| Compound | Symmetry | System | Method | Result |
|---|---|---|---|---|
| Ag3Sn | I4/mmm | - | DFT-r2SCAN | magnetic moment per atom 0.00 μB/atom |
| vaterite-type YBO3 | C2/c, #15 | p-type carriers | HSE06 with spin–orbit coupling | maximum S²σ/τ at 300 K 17 ×10¹⁰ W/(m K² s); maximum S²σ/τ at 600 K 24 ×10¹⁰ W/(m K² s) |
| Al4Ga4Te3SeS4 | P3m1, #156 | - | HSE06+D3 | a 7.583 Å; cell parameter along the c axis 8.319 Å; ρ 3.916 g/cm³; average distance from each atom to its closest neighbor 2.437 Å; shortest Te–neighbor distance in the first coordination shell 2.595 Å; maximum first-shell Te–neighbour separation r_max 2.609 Å |
| Ba4TeSeS2 | P2/m | at 600 K | r2SCAN+rVV10 | κL ∥ a (within one 100 nm grain) 1.1 W m⁻¹ K⁻¹; intragranular κ_lat along the b axis (grain size 100 nm) 1.2 W m⁻¹ K⁻¹; single-grain lattice thermal conductivity κl (c axis, 100 nm grain) 1.2 W m⁻¹ K⁻¹ |
| AuGdSrTe3 | Cmcm, #63 | - | r2SCAN+rVV10 | atomic volume 30.4 Å³/atom |
| Rb2SnSb2Se6 | P-3 | - | r2SCAN+rVV10 | band center ε_5s − E_VBM of occupied Sb states -8.39 eV; Sb 5p orbital occupancy per atom 2.7; Se 4p orbital occupancy per atom 4.6; band center ε_4p − E_VBM of occupied Se states -1.94 eV |
| HgZnSe2 | P-4m2 | - | r2SCAN+rVV10 | me* (DOS) 0.048 m_0; effective density of states for electrons at T = 300 K 2.7e+17 cm^-3; gap to the next-higher conduction band 3.00 eV; mh* 0.54 m_0; mh* (DOS) 1.1 m_0; effective valence band density of states (300 K) 2.8e+19 cm^-3 |
| La2PdPtGa2N2 | P21/m | 2 + 2 superlattice | BEEF-vdW | atomic volume 18.2 Å³/atom |